Computed values

Co2FeSi (Fm-3m, cubic), In substituting for Fe (In(Fe)), 1 in 8 | MACE-MPA-0 (machine-learned potential) | substitution energy E_sub 1.67 eV